Calculated properties

Cs2Rb3ReO6 in C2/m by r2SCAN+SOC -> spin splitting of the valence band 0.00 meV, valence-band spin-splitting coefficient α 0.00 eV Å, energy separation of the spin-split conduction bands 0.00 meV, linear spin-splitting coefficient of the conduction band 0.00 eV Å
YSrNaH6 in P3 by r2SCAN+SOC -> spin splitting of the valence band 0.00 meV, valence-band spin-splitting coefficient α 0.05 eV Å, energy separation of the spin-split conduction bands 7 meV